First-principles data

| formula | symmetry | functional | result |
|---|---|---|---|
| BaAg2Zn4 | I4/mmm | r2SCAN | mean Bader basin volume V_Bader of Ba 24.2 Å^3; mean Bader basin volume V_Bader of Ag 20.6 Å^3; mean Bader basin volume V_Bader of Zn 17.5 Å^3 |
| PtPd5 | Cmmm | PBEsol | wavenumber of the lowest-lying optical phonon at the Brillouin zone centre (negative if imaginary) 120.7 cm^-1 |
| KBiVCl6 | P-31c | r²SCAN+U+rVV10 | ΔHf -1.55 eV per atom |
| FePdPt2O6 | Cmmm | r²SCAN+U | critical temperature for antiferromagnetic order 10 K; magnetic ordering temperature in the mean-field approximation 18 K; θCW -20 K; magnon bandwidth 2.7 meV; maximum magnon velocity v_max 1.1 km s⁻¹; lowest spin-wave speed c_min 0.48 km s⁻¹ |
| LiMg3Be7BN8 | P3m1 | HSE06 | mean atomic volume 7.3 A^3/atom |
| ScPd2Zn | Fm-3m | r2SCAN | density of states at the Fermi energy 0.56 per eV per atom |
| Ag2PdF4 | P2_1/c | r2SCAN | second-order elastic constant C46 4.1 GPa |
| NiAgC4N4 | Cmcm | rev-vdW-DF2+U | magnetic moment 0.10 μB/atom |